Simulation summary

Compound, Symmetry, Functional, Real permittivity ε′ at 633 nm, ε2 at 633 nm
LaZnGeO, "P4/nmm, No. 129", r2SCAN, 8.4, 1.4
UTcNi2, "P4/mmm, No. 123", r2SCAN, 12, 31
TiNi2Ga5, "I4/mmm, No. 139", r2SCAN, 7.2, 28
BaPd2Cu3, "P6/mmm, No. 191", r2SCAN, -3.1, 14
WFe2Ni, "I-4m2, No. 119", r2SCAN, 11, 30
Ca2Zn6Ga, P-3m1, r2SCAN, -19, 16
Sr2Tc2Ge2N, "C2/m, No. 12", r2SCAN, 4.2, 15
Sc3Ni2, "R-3, No. 148", r2SCAN, -2.6, 20
CaMgPt2Al2, P-3m1, r2SCAN, -6.2, 13
NbV2Sn, P4/mmm, r2SCAN, 8.5, 29
VMoIrSi, "F-43m, No. 216", r2SCAN, 32, 38
Sc6AuC4, "Cmcm, No. 63", r2SCAN, 4.7, 15
Sr2PdCu4Ga3, P-4m2, r2SCAN, -9.0, 12
ScNiCu4, "F-43m, No. 216", r2SCAN, -14, 23
Ag5Se, "P-62m, No. 189", r2SCAN, 2.0, 16
Ba2Co2Ge2C, "P-1, No. 2", r2SCAN, 1.1, 12